Within rigid-ion Morse (force field), Li2O (Fm-3m) is found to have a unit cell volume (12 atoms) of 98.83 Å³ and a volume per atom of 8.236 Å³.
Within PET-OMat-S (machine-learned potential), HfRuWN3 (I4mm) is found to have a unit cell volume (Z = 2) of 131.2 Å³ and a volume per atom of 10.93 Å³.
TiWAl (Cmcm) was studied in HSE06, where its unit cell volume (12 atoms) equals 186.9 Å³ and its volume per atom equals 15.58 Å³.
Li2ZnSb (F-43m) was studied in r²SCAN+rVV10, where its unit cell volume (16 atoms) equals 296.0 Å³ and its volume per atom equals 18.50 Å³.
Eu4CdS5 (I4/m) was studied in PBE, where its unit cell volume equals 501.6 Å³, its number of formula units Z equals 2 and its volume per atom equals 25.08 Å³.
Ta2NbWC2 (P3m1) was studied in r2SCAN, where its unit cell volume equals 81.05 Å³ and its number of atoms in the cell equals 6.
Within SevenNet-0 (machine-learned potential), Zn2TeSe (P-4m2) is found to have a unit cell volume (4 atoms) of 106.2 Å³ and a volume per atom of 26.55 Å³.
Within CHGNet 0.3.0 (machine-learned potential), hcp Cu is found to have a unit cell volume of 23.62 Å³, a number of atoms in the cell of 2 and a volume per atom of 11.81 Å³.
Cu3O2 (R-3m) was studied in r2SCAN, where its unit cell volume (hexagonal axes, Z = 3) equals 189.4 Å³.
Within HSE06, Ba3Mo2O9 (R-3c) is found to have a unit cell volume (hexagonal axes) of 1245 Å³ and a number of atoms in the cell of 84.
BaTe3 (P-421m) was studied in r²SCAN+rVV10, where its unit cell volume (8 atoms) equals 281.4 Å³.
Within HSE06, AgCdGaSe3 (I-42d) is found to have a unit cell volume of 1266 Å³, a number of atoms in the cell of 48 and a volume per atom of 26.38 Å³.
Within HSE06, NaLi2Se8S (Imm2) is found to have a unit cell volume (24 atoms) of 579.0 Å³.
Within HSE06, Cs2PbHgCl6 (Fm-3m) is found to have a unit cell volume of 1341 Å³, a number of formula units Z of 4 and a volume per atom of 33.53 Å³.
IrTe3 (Im-3) was studied in r²SCAN+rVV10, where its unit cell volume (Z = 8) equals 889.6 Å³.
Within mBEEF, TaNbGe2Si2 (Amm2) is found to have a unit cell volume of 180.8 Å³ and a number of atoms in the cell of 12.
Within PBEsol, orthorhombic-I HfO2 is found to have a unit cell volume (Z = 8) of 271.3 Å³.
Within GFN1-xTB (tight binding), TiW2MoS8 (Pmm2) is found to have a unit cell volume of 205.5 Å³, a number of atoms in the cell of 12 and a volume per atom of 17.12 Å³.
KSn2PCl6 (P4/mmm) was studied in PBE, where its unit cell volume (Z = 1) equals 327.5 Å³.
Within MACE-MPA-0 (machine-learned potential), AuBr (Fm-3m) is found to have a unit cell volume of 198.3 Å³ and a number of formula units Z of 4.
Within revPBE+D3, RbFeMo2O8 (P-3m1) (remark: D3 may have made this false) is found to have a unit cell volume (12 atoms) of 219.0 Å³.
Al5N2PAs2 (R3m) was studied in PET-MAD-S 1.6 (machine-learned potential), where its unit cell volume (hexagonal axes) equals 506.6 Å³, its number of formula units Z equals 3 and its volume per atom equals 16.89 Å³.
Na2Ca2N (R-3m) was studied in r²SCAN+rVV10, where its unit cell volume (hexagonal axes, 30 atoms) equals 855.0 Å³.
hexagonal YSi2 was studied in LDA, where its unit cell volume (3 atoms) equals 54.40 Å³ and its volume per atom equals 18.13 Å³.
Within r2SCAN, Ca2CrP3 (P-1) is found to have a unit cell volume of 245.7 Å³ and a number of atoms in the cell of 12.
Within r2SCAN, MgCu2SiS2Se2 (Fmm2) is found to have a unit cell volume of 645.3 Å³ and a number of formula units Z of 4.
Be2Zn2TeSe3 (Pm) was studied in r²SCAN+SOC, where its unit cell volume equals 169.8 Å³, its number of formula units Z equals 1 and its volume per atom equals 21.23 Å³.
AlBN2 (C2/m) was studied in rev-vdW-DF2, where its unit cell volume (16 atoms) equals 174.3 Å³.
Within r2SCAN, spinel ZnSc2O4 is found to have a unit cell volume (Z = 8) of 664.6 Å³ and a volume per atom of 11.87 Å³.
Within r²SCAN+rVV10, Al6O8(O2) (C2/m) is found to have a unit cell volume (32 atoms) of 295.7 Å³.
Within PBE, HfSi6C4Ge3 (R3m) is found to have a unit cell volume (hexagonal axes) of 623.0 Å³ and a number of atoms in the cell of 42.
Within r²SCAN+rVV10, Bi2Sn3Te2S4 (R-3m) is found to have a unit cell volume (hexagonal axes, Z = 3) of 912.4 Å³ and a volume per atom of 27.65 Å³.